Simulation summary

## Hf4Co2In5 (space group No. 10)
r²SCAN results
hull distance: 0.0 meV atom⁻¹
atomization energy per atom: 4.60 eV per atom
electronic DOS g(E_F): 0.28 per eV per atom
bare electronic specific heat coefficient γ: 7.3 mJ/(mol K²)
D_calc: 10.7 g/cm³
ΔH_f (incl. SOC): -0.346 eV per atom

## Nb5Si3 (space group No. 140), under 8 GPa pressure
PBEsol+DMFT results
Sommerfeld constant: 7.712 mJ/(mol K²)

## HfPd6Te (space group No. 123)
r²SCAN results
hull distance: 57 meV atom⁻¹
atomization energy per atom: 4.69 eV per atom
electronic DOS g(E_F): 0.54 per eV per atom
bare electronic specific heat coefficient γ: 10.24 mJ/(mol K²)
D_calc: 12 g/cm³
ΔH_f (incl. SOC): -0.534 eV per atom

## Ru2Ir2CuAl3 (space group No. 166), (11-20) face, film thickness 4.2 Å
PBEsol+DMFT results
Sommerfeld constant: 33.880 mJ/(mol K²)

## SrPdIn4 (space group No. 63)
r²SCAN results
S_vib at 50 K: 50.4 J/(mol K)
S_vib at 100 K: 123.0 J/(mol K)
S_vib at 200 K: 217.2 J/(mol K)
S_vib at 298 K: 274.8 J/(mol K)
S_vib at 600 K: 378.0 J/(mol K)
S_vib at 1000 K: 454.2 J/(mol K)

## Al2W3N6 (space group No. 8)
r²SCAN, harmonic, at constant volume results
constant-volume heat capacity at 298 K (r2SCAN, harmonic approximation): 180 J/(mol K)

## TiWPtAl3 (space group No. 38), uniaxial [010] strain of -3%, laterally clamped
PBEsol+DMFT results
Sommerfeld constant: 3.474 mJ/(mol K²)

## Sc2CoGa2 (space group Amm2)
PBEsol+DMFT results
Sommerfeld constant: 10.690 mJ/(mol K²)

## Y2MgRh5Ge2 (space group No. 127)
r²SCAN results
hull distance: 36 meV atom⁻¹
atomization energy per atom: 5.30 eV per atom
electronic DOS g(E_F): 0.27 per eV per atom
bare electronic specific heat coefficient γ: 6.4 mJ/(mol K²)
D_calc: 8.41 g/cm³

## NiAl with copper occupying 2 out of 10 nickel sites and tin occupying 1 out of 10 aluminum sites
r²SCAN results
remark: it fails the test of stability
volume change relative to the constituent elements: -11.3 %
ΔH_f: -0.520 eV/atom
E(compound) − E(competing phases): 0.057 eV/atom

## Cd4O3F (space group No. 31)
r²SCAN results
hull distance: 122 meV atom⁻¹
atomization energy per atom: 3.00 eV per atom
electronic DOS g(E_F): 0.12 per eV per atom
bare electronic specific heat coefficient γ: 2.24 mJ/(mol K²)
D_calc: 6.27 g/cm³

## Rh2AuIn4 (space group No. 166)
r²SCAN results
hull distance: 110 meV atom⁻¹
atomization energy per atom: 3.74 eV per atom
electronic DOS g(E_F): 0.41 per eV per atom
bare electronic specific heat coefficient γ: 6.72 mJ/(mol K²)
D_calc: 9.74 g/cm³
ΔH_f (incl. SOC): -0.328 eV per atom

## SrY2Au2 (space group No. 127)
r²SCAN results
hull distance: 123 meV atom⁻¹
atomization energy per atom: 4.03 eV per atom
electronic DOS g(E_F): 0.93 per eV per atom
bare electronic specific heat coefficient γ: 11.00 mJ/(mol K²)
D_calc: 8.08 g/cm³
ΔH_f (incl. SOC): -0.681 eV per atom

## VO (space group No. 129)
PBEsol+DMFT results
Sommerfeld constant: 5.778 mJ/(mol K²)

## KCdZn2(BO3)2F (space group P-31c)
r²SCAN results
S_vib at 50 K: 26 J/(mol K)
S_vib at 100 K: 87 J/(mol K)
S_vib at 200 K: 196 J/(mol K)
S_vib at 298 K: 281 J/(mol K)
S_vib at 600 K: 463 J/(mol K)
S_vib at 1000 K: 615 J/(mol K)

## Na2SrInF8 (space group No. 47)
r²SCAN results
hull distance: 82 meV atom⁻¹
atomization energy per atom: 4.05 eV per atom
electronic DOS g(E_F): 0.33 per eV per atom
bare electronic specific heat coefficient γ: 9.4 mJ/(mol K²)
D_calc: 4.10 g/cm³

## Ti3VZn2 (space group No. 65)
r²SCAN results
hull distance: 8 meV atom⁻¹
atomization energy per atom: 3.78 eV per atom
electronic DOS g(E_F): 0.53 per eV per atom
bare electronic specific heat coefficient γ: 7.50 mJ/(mol K²)
D_calc: 5.79 g/cm³

## Sc2AuAs (space group Cmcm)
r²SCAN results
hull distance: 63 meV atom⁻¹
atomization energy per atom: 4.75 eV per atom
electronic DOS g(E_F): 0.43 per eV per atom
bare electronic specific heat coefficient γ: 4.00 mJ/(mol K²)
D_calc: 7.29 g/cm³
ΔH_f (incl. SOC): -1.191 eV per atom

## YIr2Zn3 (space group No. 191)
r²SCAN results
hull distance: 0.0 meV atom⁻¹
atomization energy per atom: 4.37 eV per atom
electronic DOS g(E_F): 0.32 per eV per atom
bare electronic specific heat coefficient γ: 4.56 mJ/(mol K²)
D_calc: 10.98 g/cm³
ΔH_f (incl. SOC): -0.561 eV per atom

## TiCoCuNi (space group F-43m)
PBEsol+DMFT results
Sommerfeld constant: 14.736 mJ/(mol K²)

## Pd2NiSb6 (space group No. 162), (10-10) face, film thickness 11.4 Å
PBEsol+DMFT results
Sommerfeld constant: 13.365 mJ/(mol K²)

## Hf4MnRh3 (space group No. 123)
r²SCAN results
hull distance: 44 meV atom⁻¹
atomization energy per atom: 6.33 eV per atom
electronic DOS g(E_F): 0.55 per eV per atom
bare electronic specific heat coefficient γ: 10.40 mJ/(mol K²)
D_calc: 13.33 g/cm³
ΔH_f (incl. SOC): -0.712 eV per atom

## Mn3FeIr12 (space group No. 229)
PBEsol+DMFT results
Sommerfeld constant: 77.02 mJ/(mol K²)

## Mn4Co8GaSi3 (space group No. 166)
r²SCAN results
hull distance: 0.0 meV atom⁻¹
atomization energy per atom: 4.65 eV per atom
electronic DOS g(E_F): 0.36 per eV per atom
bare electronic specific heat coefficient γ: 13.6 mJ/(mol K²)
D_calc: 7.97 g/cm³

## BaZn2Si2 (space group No. 139)
r²SCAN results
mass density at 300 K: 5.19 g/cm³
bulk modulus without zero-point or thermal effects: 67 GPa
bulk modulus of elasticity at 0 K: 66 GPa
bulk modulus of elasticity at 300 K: 63 GPa
constant-pressure heat capacity at 300 K: 120.0 J/(mol K)
specific heat capacity at 300 K: 0.370 kJ/(kg K)

## YMnInSe3 (space group No. 11)
r²SCAN+rVV10 results
S_vib at 50 K: 46.8 J/(mol K)
S_vib at 100 K: 109.2 J/(mol K)
S_vib at 200 K: 197.4 J/(mol K)
S_vib at 298 K: 253.8 J/(mol K)
S_vib at 600 K: 356.4 J/(mol K)
S_vib at 1000 K: 432.6 J/(mol K)

## Ca5Ge4 (space group No. 12)
r²SCAN results
hull distance: 30 meV atom⁻¹
atomization energy per atom: 3.60 eV per atom
electronic DOS g(E_F): 0.27 per eV per atom
bare electronic specific heat coefficient γ: 5.76 mJ/(mol K²)
D_calc: 3.53 g/cm³

## Ga2Se5 (space group I4/m)
r²SCAN+rVV10 results
isochoric molar heat capacity at 50 K: 62.3 J/(mol K)
isochoric molar heat capacity at 100 K: 118.3 J/(mol K)
isochoric molar heat capacity at 200 K: 156.1 J/(mol K)
isochoric molar heat capacity at 298 K: 165.9 J/(mol K)
isochoric molar heat capacity at 600 K: 172.2 J/(mol K)
isochoric molar heat capacity at 1000 K: 173.6 J/(mol K)

## YMg4Ag2 (space group No. 136)
r²SCAN results
hull distance: 31 meV atom⁻¹
atomization energy per atom: 2.55 eV per atom
electronic DOS g(E_F): 0.54 per eV per atom
bare electronic specific heat coefficient γ: 8.89 mJ/(mol K²)
D_calc: 4.35 g/cm³

## WRu3Ga2 (space group No. 123)
r²SCAN results
hull distance: 39 meV atom⁻¹
atomization energy per atom: 5.69 eV per atom
electronic DOS g(E_F): 0.59 per eV per atom
bare electronic specific heat coefficient γ: 8.28 mJ/(mol K²)
D_calc: 12.43 g/cm³
ΔH_f (incl. SOC): -0.258 eV per atom

## CaMgIn4S8 (space group No. 160)
r²SCAN results
isochoric molar heat capacity at 50 K: 88 J/(mol K)
isochoric molar heat capacity at 100 K: 195 J/(mol K)
isochoric molar heat capacity at 200 K: 291 J/(mol K)
isochoric molar heat capacity at 298 K: 321 J/(mol K)
isochoric molar heat capacity at 600 K: 342 J/(mol K)
isochoric molar heat capacity at 1000 K: 346 J/(mol K)

## Sr8Pd3Pt2 (space group Cmmm)
r²SCAN results
hull distance: 40 meV atom⁻¹
atomization energy per atom: 3.51 eV per atom
electronic DOS g(E_F): 0.15 per eV per atom
bare electronic specific heat coefficient γ: 4.7 mJ/(mol K²)
D_calc: 5.80 g/cm³
ΔH_f (incl. SOC): -0.568 eV per atom